Compound & Symmetry & Theory & Remark & Result \\
\hline
NiPdFe & I4mm, no. 107 & r²SCAN & - & second-order elastic constant C$_{12}$ 107.6 GPa; second-order elastic constant C$_{13}$ 166.1 GPa; second-order elastic constant C$_{33}$ 243.8 GPa; second-order elastic constant C$_{44}$ 100.2 GPa; largest local spin magnetic moment μ$_{spin}$ 3.182 μB; ν$_{VRH}$ 0.341 \\
Sn$_{3}$Pu & Pm-3m, no. 221 & PBEsol & not the ground state & second-order elastic constant C$_{12}$ 51.00 GPa; second-order elastic constant C$_{44}$ 46.69 GPa; largest local spin magnetic moment μ$_{spin}$ 5.097 μB; ν$_{VRH}$ 0.268; polycrystalline longitudinal sound velocity 3.443 km/s; S-wave velocity of the polycrystalline material 1.938 km/s \\
PbIn$_{2}$F$_{4}$ & I4/mmm, no. 139 & LDA & - & second-order elastic constant C$_{12}$ 39.64 GPa; second-order elastic constant C$_{13}$ 26.49 GPa; second-order elastic constant C$_{33}$ 45.98 GPa; second-order elastic constant C$_{44}$ 20.70 GPa; ν$_{VRH}$ 0.303 \\